When MgCd5S6 (#8) is calculated with PET-MAD-S 1.6+D3(BJ) (machine-learned potential), the conventional cell volume (Z = 2) is 587.8 Å³.
When Sc3CuS3TeSe (P-6) is calculated with MACE-MPA-0 (machine-learned potential), the unit-cell volume is 281.8 Å³ and the number of atoms in the cell is 9.
When vulcanite copper monotelluride is calculated with RPBE (remark: it relaxed far from the starting structure), the conventional cell volume (4 atoms) is 128.4 Å³ and the volume per atom is 32.11 Å³.
When tetragonal strontium magnesium molybdate is calculated with DFT (PBE), the volume of the unit cell (Z = 2) is 252.6 Å³.